DFT results

crystal, space group, functional, result
Mg3Cd3S2Te4, P3m1, r2SCAN meta-GGA, unit-cell volume 369.2 Å³; number of atoms in the cell 12
GaAg3Sr4, Pmm2, HISS, unit-cell volume (8 atoms) 262.0 Å³; volume per atom 32.74 Å³
RhKTe2, P-3m1, DFT (PBEsol), unit-cell volume (Z = 1) 110.3 Å³
Pt3RuCa2, R-3m, r2SCAN meta-GGA, unit-cell volume (hexagonal axes) 330.0 Å³; number of formula units Z 3; volume per atom 18.33 Å³